DFT results

cubic rubidium magnesium fluoride / GGA-PBE / unit cell volume: 70.44 Å³ / number of formula units Z: 1 / volume per atom: 14.09 Å³
bcc gold / PET-OMat-S (machine-learned potential) / unit cell volume: 36.01 Å³ / number of atoms in the cell: 2 / volume per atom: 18.00 Å³